First-principles data

| compound | space group | functional | result |
|---|---|---|---|
| Sr2La2Cu2CoO10 | I4/mmm | r2SCAN | conventional cell volume (Z = 2) 406.6 Å³; volume per atom 11.96 Å³ |
| SrEuPd2As2 | Imm2 | MACE-MPA-0 (machine-learned potential) | conventional cell volume (Z = 4) 557.6 Å³ |